| Compound | Symmetry | System | Theory | Remark | Result |
|---|---|---|---|---|---|
| Nb2Mo8Ga | C2/m | - | DFT-r2SCAN | - | interband contribution to ε$_{2}$ at 3 eV 25; interband contribution to ε$_{2}$ at 5 eV 17 |
| Ba$_{2}$TiVS$_{6}$ | P$\bar{3}$m1 | - | DFT-r2SCAN | - | ρ 4.15 g/cm³ |
| MgCdSe2 | Pmc21 | - | DFT-r2SCAN | signs depend on the cell's orientation | d33 coefficient for second-harmonic generation -11.8 pm/V; d32 coefficient for second-harmonic generation 5.91 pm/V; d31 coefficient for second-harmonic generation 5.42 pm/V |
| Ca2PbBiO6 | R3 | -1.5% biaxial strain in the (10-10) plane | DFT-PBEsol | - | DOS within ~0.2 eV of E$_{F}$ 0.218 states/eV per atom; strain energy 3.759 meV atom⁻¹; average in-plane stress (tensile positive) -2.533 GPa |
| Sc2HfTaN4 | P2/m | - | DFT-r2SCAN | - | volume per atom 11.1 Å³ per atom |
| Y$_{2}$Ti$_{2}$O$_{5}$Se$_{2}$ | I4/mmm | - | DFT-r2SCAN | - | ε$_{inf}$ 6.86; ionic permittivity 36.3; optical index n 2.62; refractive index anisotropy (Δn) 0.096; sub-bandgap reflectance 0.200; α$_{e}$ 27.5 Å³ per formula unit |
| TaPd$_{5}$ | P2/m | - | TM | - | volume per atom 15.0 Å³ per atom |
| Fd-3m SrPd2(110) on Fd-3m MgAl2O4(110) | - | - | r²SCAN+rVV10 | - | shortest distance across the interface 2.34 Å; interfacial dipole -0.461 eV |
| Zr$_{2}$Ti$_{3}$Si$_{4}$ | P2$_{1}$/c | - | DFT-r2SCAN | - | bare plasma frequency ω$_{pl}$ 2.82 eV; √⟨v_F²⟩ 2.98 ×10⁵ m/s; ρ$_{0λ}$ product 19.3 ×10⁻¹⁶ Ω m²; min. plasma freq. 2.43 eV; ω$_{p}$,max 3.22 eV; ρλ product along the best axis 14.8 ×10⁻¹⁶ Ω m² |
| MgSO$_{4}$ | I4$_{1}$/amd | - | DFT-r2SCAN | - | m$_{e}$* 0.49 m_0 |
| Rb$_{2}$Nb$_{3}$W$_{3}$O$_{13}$F$_{5}$ | Pmm2 | - | a learned potential, on a structure that the potential relaxed and DFT didn't | - | MLIP-relaxed volume (no DFT relaxation) 14.58 Å³ per atom; MLIP formation energy (MLIP-relaxed structure, no DFT relaxation) -2.603 eV per atom; energy relative to competing phases from a machine-learning potential, on a geometry optimized with the potential but not with DFT 91 meV atom⁻¹ |
| CuBrCl | Cm | - | r²SCAN+rVV10 | - | E above hull 3 meV atom⁻¹; E$_{coh}$ per atom 2.92 eV per atom; ρ 4.29 g/cm³ |
| Li2HfMoO6 | R3 | - | DFT-r2SCAN | - | ΔH$_{f}$ -2.67 eV per atom |
| ordered ZnSe$_{0.5}$S$_{0.5}$ | P3m1 | Se$_{Zn}$, site 1b at 1/3 2/3 0.48 | DFT-HSE06 | - | (+1/+2) thermodynamic transition level above the valence band edge 0.30 eV; (+1/+2) thermodynamic transition level below the conduction band edge 2.36 eV; (0/+1) thermodynamic transition level above the valence band edge 0.71 eV; donor ionization energy (0/+1) 1.95 eV; (-2/0) thermodynamic transition level above the valence band edge 1.78 eV; (-2/0) thermodynamic transition level below the conduction band edge 0.88 eV |
| KAg2PS4 | I-42m | - | DFT-r2SCAN | - | 298 K rms displacement ⟨u_c²⟩^(1/2) of potassium atoms 0.154 Å; rms thermal displacement of K atoms normal to the c axis at 298 K 0.152 Å; 298 K rms displacement ⟨u_c²⟩^(1/2) of silver atoms 0.253 Å; rms thermal displacement of Ag atoms normal to the c axis at 298 K 0.156 Å; 298 K rms displacement ⟨u_c²⟩^(1/2) of phosphorus atoms 0.116 Å; rms thermal displacement of P atoms normal to the c axis at 298 K 0.099 Å |
| Mg$_{5}$FeO$_{6}$ | C2/m | - | r²SCAN+U | - | n-type DOS effective mass 11 m_0; effective density of states in the conduction band at room temperature 8.9e+20 cm^-3; energy separation to the next conduction band of the same spin 0.06 eV; m$_{h}$ 43 m_0; m*$_{DOS}$,h 21 m_0; VB effective density of states at room temperature 2.5e+21 cm^-3 |
| LaNi$_{2}$GeP | P4/nmm | - | DFT-r2SCAN | - | La-5d N(E$_{F}$) per eV per La atom 0.40; La-4f N(E$_{F}$) per eV per La atom 0.094; Ni-3d N(E$_{F}$) per eV per Ni atom 0.55; Ge-4s N(E$_{F}$) per eV per Ge atom 0.074; Ge-4p N(E$_{F}$) per eV per Ge atom 0.24; P-3p N(E$_{F}$) per eV per P atom 0.34 |
| Ca$_{3}$NbO$_{6}$ | P2$_{1}$/c | - | DFT-r2SCAN | - | (ρλ)_max (worst transport axis) 188 ×10⁻¹⁶ Ω m²; transport spin polarization -100 % |
| MoIrPt8 | P4/m | - | DFT-HSE06 | - | ΔH$_{f}$ -0.17 eV per atom |
| Pt$_{7}$Sn | Fm$\bar{3}$m | - | DFT-r2SCAN | - | volume per atom 15.8 Å³ per atom |
| Ti$_{2}$S$_{3}$ | C2/m | - | DFT-r2SCAN | - | Ti-3d N(E$_{F}$) per eV per Ti atom 1.07; S-3p N(E$_{F}$) per eV per S atom 0.098 |
| HfPd$_{8}$Al$_{2}$ | Immm | - | SOGGA | - | DOS within ~0.4 eV of E$_{F}$ 0.358 states/eV per atom |
| ordered Cd$_{0.25}$Zn$_{0.75}$S$_{0.5}$Te$_{0.5}$ | R3m | - | DFT-r2SCAN | - | minimum optical phonon frequency ω$_{min}$ at the Γ point (imaginary modes negative) 26.96 1/cm |
| Ba2GaSnAs | P21/m | at 300 K | r²SCAN+rVV10 | - | phonon thermal conductivity (κ$_{ph}$) 1.7 W/mK; isotopically pure κ$_{ph}$ 1.8 W/mK; lattice thermal conductivity at a grain size of 100 nm 1.2 W/mK; thermal diffusivity due to phonons 1.5 mm²/s; C$_{V}$ 1.14 MJ/(m³ K); heat-capacity-weighted relative anharmonic linewidth (% of phonon frequency) 1.5 |
| sapphire (Al$_{2}$O$_{3}$) | - | Ca$_{Al}$-v$_{Al}$ associate | DFT-HSE06 | Ca_Al–v_Al can rearrange into a lower defect; v_Al can rearrange into a lower defect | complex binding energy for (Ca$_{Al}$-v$_{Al}$) (q = -2) formed from Ca$_{Al}$ (q = -1) + v$_{Al}$ (q = -1) (isolated defects minus complex) 0.85 eV; complex binding energy for (Ca$_{Al}$-v$_{Al}$) (q = -3) formed from Ca$_{Al}$ (q = -1) + v$_{Al}$ (q = -2) (isolated defects minus complex) 0.07 eV |
| YCuGa$_{4}$ | Cmcm | - | DFT-r2SCAN | - | bare plasma frequency ω$_{pl}$ 4.86 eV; √⟨v_F²⟩ 7.30 ×10⁵ m/s; ρ$_{0λ}$ product 16.4 ×10⁻¹⁶ Ω m²; min. plasma freq. 4.34 eV; ω$_{p}$,max 5.28 eV; ρλ product along the best axis 14.4 ×10⁻¹⁶ Ω m² |
| SrCo$_{3}$(CO$_{3}$)$_{4}$ | R3 | - | r²SCAN+U | - | strontium electric field gradient (V$_{zz}$) -5.05 ×10²¹ V/m²; EFG asymmetry parameter η at the Sr site 0.00; Sr NQCC (absolute value) 37.2 MHz; highest NQR transition frequency for Sr 6.21 MHz; cobalt electric field gradient (V$_{zz}$) 9.52 ×10²¹ V/m²; EFG asymmetry parameter η at the Co site 0.34 |
| Y3Zr2TaN6 | C2/m | - | DFT-r2SCAN | - | stiffness coefficient c$_{11}$ 430 GPa; stiffness coefficient c$_{12}$ 113 GPa; stiffness coefficient c$_{13}$ 132 GPa; stiffness coefficient c$_{22}$ 432 GPa; stiffness coefficient c$_{23}$ 133 GPa; stiffness coefficient c$_{33}$ 428 GPa |
| Sc3ZrCu8 | P3m1 | - | DFT-r2SCAN | - | interband contribution to ε$_{2}$ at 0.5 eV 99; interband contribution to ε$_{2}$ at 0.75 eV 62; interband contribution to ε$_{2}$ at 1 eV 46; interband contribution to ε$_{2}$ at 1.25 eV 34; interband contribution to ε$_{2}$ at 1.5 eV 23; interband contribution to ε$_{2}$ at 2 eV 15 |
| monoclinic ZrO$_{2}$ | P2$_{1}$/c | Al$_{Zr}$ | DFT-HSE06 | the host may rearrange around Al_Zr(+1) | (0/+1) thermodynamic transition level above the valence band edge 0.54 eV; donor ionization energy (0/+1) 4.67 eV |
| Ag2In2SeS3 | C2 | F on Se's site, in the growth that favours it most | r²SCAN+rVV10 with HSE06 band edges | - | charge-state +1 formation energy (E$_{F}$ at the VB maximum) 0.41 eV; charge-state 0 formation energy (E$_{F}$ at the VB maximum) 1.73 eV; charge-state -1 formation energy (E$_{F}$ at the VB maximum) 3.06 eV |
| LaFeSiN | P4/nmm | - | DFT-r2SCAN | - | shear modulus of elasticity 68.4 GPa; elastic modulus 176 GPa; Poisson's ratio ν 0.29; ρ 6.32 g/cm³; modulus of hydrostatic compression 136 GPa; universal anisotropy index A^U 0.61 |